Calculated properties

Formula; Symmetry; Case; Method; Lowest antisite pair formation energy [eV]
fluorite-type PtAl2; Fm-3m, cubic; elements: metals; r2SCANh; 3.38